{"compound": "hexagonal SnAgGd3S7", "space_group": "No. 173", "method": "DFT-r2SCAN", "width of the fully spin-polarized energy window below the VBM [eV]": 0.03, "energy separation between the spin-up and spin-down conduction band minima [eV]": 0.02}
{"compound": "monoclinic Fe3K4F12", "space_group": "No. 12", "method": "r²SCAN+U", "width of the fully spin-polarized energy window below the VBM [eV]": 2.07, "energy separation between the spin-up and spin-down conduction band minima [eV]": 1.97}
{"compound": "monoclinic PuTlK2F6", "space_group": "No. 14", "method": "r²SCAN+U", "width of the fully spin-polarized energy window below the VBM [eV]": 2.91, "energy separation between the spin-up and spin-down conduction band minima [eV]": 0.14}
{"compound": "Na3PaPu3Se8", "space_group": "R-3m", "method": "r²SCAN+rVV10", "width of the fully spin-polarized energy window below the VBM [eV]": 1.86, "energy separation between the spin-up and spin-down conduction band minima [eV]": 1.01}
{"compound": "monoclinic KCo(HCO2)3", "space_group": "No. 15", "method": "r²SCAN+U", "width of the fully spin-polarized energy window below the VBM [eV]": 0.12, "energy separation between the spin-up and spin-down conduction band minima [eV]": 0.89}